First-principles data

DFT (r2SCAN) predicts that Al2Rb2Sb2O7 [#164] (at a temperature of 300 K) has a median vg of heat-carrying phonons along the κ_max direction of 2.0 km/s and a median relaxation time of heat-carrying phonons along the highest-κ direction of 9.2 ps.

DFT (r2SCAN) gives CsInP2O7 [P21/c] (at 300 K) a median velocity of the phonons responsible for heat conduction of 1.6 km/s.

r2SCAN+rVV10 predicts that P2S3 [#31] (at a temperature of 300 K) has a median vg of heat-carrying phonons along the κ_max direction of 2.5 km/s and a median relaxation time of heat-carrying phonons along the highest-κ direction of 5.2 ps.

r2SCAN+rVV10 predicts that La4N2S3 [#12] (at a temperature of 300 K) has a median heat-carrier speed in the least thermally conductive direction of 1.6 km/s and a median phonon lifetime (heat-carrying modes, minimum-κ direction) of 21 ps.

DFT (r2SCAN) gives Sm2C3N6 [#12] (at a temperature of 600 K) a median heat-carrier speed in the least thermally conductive direction of 2.0 km/s and a median phonon lifetime (heat-carrying modes, minimum-κ direction) of 5.8 ps.

DFT (r2SCAN) predicts that LaAu2S4O16 [#12] (at a temperature of 600 K) has a median vg of heat-carrying phonons along the κ_max direction of 1.6 km/s and a median relaxation time of heat-carrying phonons along the highest-κ direction of 2.5 ps.

r2SCAN+rVV10 gives MnTeSe4 [#12] (at a temperature of 300 K) a median heat-carrier speed in the least thermally conductive direction of 0.89 km/s and a median phonon lifetime (heat-carrying modes, minimum-κ direction) of 36 ps.

DFT (r2SCAN) gives In6Sr2BaO12 [#174] (at a temperature of 300 K) a median heat-carrier speed in the least thermally conductive direction of 2.1 km/s and a median phonon lifetime (heat-carrying modes, minimum-κ direction) of 29 ps.

r2SCAN+U+rVV10 gives TiOBr [#59] (at a temperature of 300 K) a median heat-carrier speed in the least thermally conductive direction of 1.5 km/s and a median phonon lifetime (heat-carrying modes, minimum-κ direction) of 67 ps.

r2SCAN+U gives hollandite-type MnO2 (at a temperature of 600 K) a median vg of heat-carrying phonons along the κ_max direction of 4.1 km/s and a median relaxation time of heat-carrying phonons along the highest-κ direction of 7.1 ps.

DFT (r2SCAN) predicts that TiGeO4 [#65] (at a temperature of 300 K) has a median heat-carrier speed in the least thermally conductive direction of 3.3 km/s and a median phonon lifetime (heat-carrying modes, minimum-κ direction) of 7.2 ps.

DFT (r2SCAN) gives AlBaGeF [#129] (at a temperature of 300 K) a median vg of heat-carrying phonons along the κ_max direction of 1.5 km/s and a median relaxation time of heat-carrying phonons along the highest-κ direction of 9.0 ps.

r2SCAN+rVV10 gives ZnSr2AsP [#36] (at a temperature of 300 K) a median heat-carrier speed in the least thermally conductive direction of 1.9 km/s and a median phonon lifetime (heat-carrying modes, minimum-κ direction) of 7.1 ps.

DFT (r2SCAN) predicts that Mg3(BO3)F3 [P63/m] (at 600 K) has a median heat-carrier speed in the least thermally conductive direction of 2.9 km/s and a median phonon lifetime (heat-carrying modes, minimum-κ direction) of 3.8 ps.

r2SCAN+rVV10 gives YO(NO3) [Pcca] (at 300 K) a median velocity of the phonons responsible for heat conduction of 3.1 km/s.

r2SCAN+rVV10 gives BiCa2Ba2AsO [#107] (at a temperature of 300 K) a median heat-carrier speed in the least thermally conductive direction of 1.6 km/s and a median phonon lifetime (heat-carrying modes, minimum-κ direction) of 38 ps.